We ran r2SCAN+rVV10 with HSE06 band edges on Fm-3m Th(100) on F-43m BAs(110) (remark: this method failed a lab check: a barrier's change between two metals on one substrate) and found that its electron barrier is 1.34 eV and its hole barrier is 0.418 eV.

When orthorhombic RuB2(110)/tetragonal SnO2(110), lattice match 2 is calculated with r2SCAN+rVV10 with HSE06 band edges (remark: this method failed a lab check: a barrier's change between two metals on one substrate), the electron barrier is -0.234 eV and the hole barrier is 3.09 eV.

When MgCu2-type YPt2(110)/orthorhombic GdAlO3(001) is calculated with r2SCAN+rVV10 with HSE06 band edges (remark: this method failed a lab check: a barrier's change between two metals on one substrate; 4f levels left out), the electron barrier is 2.55 eV and the hole barrier is 4.28 eV.

We ran r2SCAN with HSE06 band edges on NbGe2 on ZnO(10-10) (remark: this method failed its lab check) and found that its electron barrier is -0.02 eV and its hole barrier is 2.51 eV.

We ran r2SCAN with HSE06 band edges on Nb on InAs(001) (remark: this method failed a lab check: a barrier's change between two contacts on one III–V crystal; this method failed a lab check: a barrier's change between two nitrides or other such compounds on Si or Ge) and found that its electron barrier is -0.445 eV and its hole barrier is 0.694 eV.

When PtSi on 6H-SiC(0001) is calculated with r2SCAN with HSE06 band edges (remark: this method failed its lab check), the electron barrier is 1.50 eV and the hole barrier is 1.41 eV.

When C49-TiSi2 on H-terminated diamond(111) is calculated with r2SCAN with HSE06 band edges (remark: this method failed its lab check), the electron barrier is 4.81 eV and the hole barrier is 0.48 eV.

We ran r2SCAN+rVV10 with HSE06 band edges on body-centered cubic W(110)/cubic Ca3SnO(110) (remark: this method failed a lab check: a barrier's change between two metals on one substrate) and found that its electron barrier is 0.439 eV and its hole barrier is -0.198 eV.

When D03 LaMg3(110)/tetragonal BaMoO4(112) is calculated with r2SCAN+rVV10 with HSE06 band edges (remark: this method failed a lab check: a barrier's change between two metals on one substrate), the electron barrier is 0.430 eV and the hole barrier is 5.10 eV.

When amorphous Ca2Sm2O5 on GaN is calculated with r2SCAN with hybrid band edges (remark: a learned potential made the glass; this method failed a lab check: barrier for electrons; 4f levels left out), the electron barrier is 1.118 eV.

We ran r2SCAN with HSE06 band edges on Ti3AlC2 on CdS(0001) (remark: this method failed its lab check) and found that its electron barrier is 0.18 eV and its hole barrier is 1.98 eV.

When rhombohedral PtTe(0001)/tetragonal SrS2(112) is calculated with r2SCAN+rVV10 with HSE06 band edges (remark: this method failed a lab check: a barrier's change between two metals on one substrate), the electron barrier is 2.05 eV and the hole barrier is 0.327 eV.